Calculated properties

## triclinic BaMnP2O7 (P-1, No. 2)
r2SCAN results
remark: other calculations of this phase find no net moment
total magnetic moment: 5.00 μB per formula unit

## tetragonal BaNi2P2 (I4/mmm, No. 139)
r2SCAN results
total magnetic moment: 0.00 μB per formula unit

## orthorhombic Na2Mn2GeO5 (Pnma, No. 62)
r2SCAN results
total magnetic moment: 0.00 μB per formula unit

## hexagonal SrZnOSe (P6_3mc, No. 186)
HSE06 results
total magnetic moment: 0.00 μB per formula unit